DFT results

non-crystalline tantalum bismuth aluminum oxide (Bi/(Ta+Bi+Al) = 0.29, Al/(Ta+Bi+Al) = 0.1) by r2SCAN+rVV10 (remark: a learned potential made the glass) => vibrational contribution to the entropy at 300 K 2.63 k_B per atom, phonon zero-point energy 67.9 meV/atom
O<sub>2</sub>Te [Pbcn] by a learned potential, harmonic, on a structure that the potential relaxed and DFT didn't => upper-to-lower edge frequency ratio of the lowest phonon band gap (machine-learning potential, 1 if no gap) 1.22, MLIP zero-point energy E<sub>ZPE</sub> 66.2 meV/atom, S<sub>vib</sub> (298 K, MLIP) 65.7 J/(mol K) [measured: O2Te (P41212): standard entropy = 69.89 J/(mol K) (298 K)]
IrO<sub>4</sub>PbTl [Imma] by r²SCAN => E<sub>hull</sub> 90 meV/atom, cohesive energy of the solid 4.28 eV/atom, electronic density of states at the Fermi level N(E<sub>F</sub>) 0.11 per eV per atom, unenhanced Sommerfeld coefficient γ 1.82 mJ/(mol K²), ρ 9.91 g/cc, heat of formation with spin-orbit effects included -0.890 eV/atom
InIrMgNi [F-43m] by PBEsol+DMFT => Sommerfeld parameter γ 6.184 mJ/(mol K²)
IrGe2 [C2/m] by r²SCAN => E<sub>hull</sub> 39 meV/atom, cohesive energy of the solid 5.19 eV/atom, electronic density of states at the Fermi level N(E<sub>F</sub>) 0.32 per eV per atom, unenhanced Sommerfeld coefficient γ 2.25 mJ/(mol K²), ρ 11.38 g/cc, heat of formation with spin-orbit effects included -0.213 eV/atom
a-Zr-Ni-Mo (22 at.% Ni and 6 at.% Mo, balance Zr) by r²SCAN (remark: a learned potential made the glass) => vibrational contribution to the entropy at 300 K 4.67 k_B per atom, phonon zero-point energy 25.2 meV/atom
Ba<sub>3</sub>Fe<sub>2</sub>O<sub>5</sub>Te [P4/mmm] by r²SCAN => C<sub>v</sub>(50 K) 66 J/(mol K), C<sub>v</sub>(100 K) 140 J/(mol K), C<sub>v</sub>(200 K) 213 J/(mol K), C<sub>v</sub>(298 K) 241 J/(mol K), C<sub>v</sub>(600 K) 265 J/(mol K), C<sub>v</sub>(1000 K) 271 J/(mol K)
non-crystalline Te-Ge-Sn-Si (23 at.% Ge, 14 at.% Sn and 6 at.% Si, balance Te) by r2SCAN+rVV10 (remark: a learned potential made the glass) => vibrational contribution to the entropy at 300 K 5.60 k_B per atom, phonon zero-point energy 21.0 meV/atom